Computed values

| crystal | space group | functional | constant-volume heat capacity at 50 K [J/(mol K)] | constant-volume heat capacity at 100 K [J/(mol K)] | constant-volume heat capacity at 200 K [J/(mol K)] | constant-volume heat capacity at 298 K [J/(mol K)] | constant-volume heat capacity at 600 K [J/(mol K)] | constant-volume heat capacity at 1000 K [J/(mol K)] |
|---|---|---|---|---|---|---|---|---|
| WY6O12 | R-3, rhombohedral | r2SCAN | 53 | 154 | 300 | 372 | 443 | 462 |